First-principles data

## Ga7BN8 (space group Cm), interstitial N
r²SCAN with HSE06 band edges results
remark: further charges may be stable
E_ZPL (electron capture, initial charge +1): 2.25 eV
Franck–Condon relaxation energy on electron trapping by the +1 charge state: 0.78 eV
mean phonon energy ħω for electron capture at q = +1: 88 meV
Huang–Rhys factor (lower bound) for electron capture in the +1 charge state: 8.8
classical barrier for nonradiative electron capture in the +1 charge state: 0.70 eV
PL band maximum ħω_max for radiative capture of a CBM electron in charge state +1: 1.47 eV

## monoclinic YSbS3 (space group P2_1/m, No. 11), S-site vacancy, 2e (0.46, 0.25, 0.33)
r²SCAN+rVV10 with HSE06 band edges results
remark: further charges may be stable
E_ZPL (electron capture, initial charge +1): 0.84 eV
Franck–Condon relaxation energy on electron trapping by the +1 charge state: 0.71 eV
mean phonon energy ħω for electron capture at q = +1: 12 meV
Huang–Rhys factor (lower bound) for electron capture in the +1 charge state: 60.6
classical barrier for nonradiative electron capture in the +1 charge state: 0.01 eV

## orthorhombic Si2(CN2)N2 (space group Aea2, No. 41), B at the C position
r²SCAN with HSE06 band edges results
remark: further charges may be stable
E_ZPL (electron capture, initial charge 0): 3.48 eV
Franck–Condon relaxation energy on electron trapping by the 0 charge state: 0.63 eV
mean phonon energy ħω for electron capture at q = 0: 107 meV
Huang–Rhys factor (lower bound) for electron capture in the 0 charge state: 5.9
classical barrier for nonradiative electron capture in the 0 charge state: 3.20 eV
PL band maximum ħω_max for radiative capture of a CBM electron in charge state 0: 2.85 eV

## tetragonal Ag2InAlSe4 (space group I-4, No. 82), Al-site vacancy
r²SCAN+rVV10 with HSE06 band edges results
remark: further charges may be stable
E_ZPL (electron capture, initial charge 0): 0.91 eV

## monoclinic CaAcAgTe3 (space group P2_1/m, No. 11), Zr at the Ac position
r²SCAN+rVV10 with HSE06 band edges results
zero-phonon line (ZPL) for hole capture at q = 0: 1.09 eV
structural relaxation energy after a defect of charge 0 captures a hole: 0.26 eV
average phonon energy ⟨ħω⟩ for hole trapping at a defect of charge 0: 14 meV
HR factor S, lower limit (h⁺ capture, charge state 0): 18.0
classical nonradiative hole-trapping barrier (defect charge 0 before capture): 0.67 eV
peak emission energy Eem for hole capture at charge 0 (if radiative): 0.83 eV

## cubic AlP, Al-on-P antisite
HSE06 hybrid DFT results
remark: further charges may be stable
zero-phonon line (ZPL) for hole capture at q = 0: 1.16 eV
structural relaxation energy after a defect of charge 0 captures a hole: 0.37 eV
average phonon energy ⟨ħω⟩ for hole trapping at a defect of charge 0: 36 meV
HR factor S, lower limit (h⁺ capture, charge state 0): 10.3
classical nonradiative hole-trapping barrier (defect charge 0 before capture): 0.42 eV
peak emission energy Eem for hole capture at charge 0 (if radiative): 0.79 eV

## triclinic YPSe3S (space group P-1, No. 2), F at the Se position, crystallographic site 2i, (x, y, z) = (0.08, 0.04, 0.73)
r²SCAN+rVV10 with HSE06 band edges results
zero-phonon line (ZPL) for hole capture at q = -1: 1.20 eV

## β-SrCN2, Na at the Sr position
r²SCAN with HSE06 band edges results
remark: further charges may be stable
E_ZPL (electron capture, initial charge 0): 3.27 eV
Franck–Condon relaxation energy on electron trapping by the 0 charge state: 0.81 eV
mean phonon energy ħω for electron capture at q = 0: 49 meV
Huang–Rhys factor (lower bound) for electron capture in the 0 charge state: 16.7
classical barrier for nonradiative electron capture in the 0 charge state: 1.87 eV
PL band maximum ħω_max for radiative capture of a CBM electron in charge state 0: 2.46 eV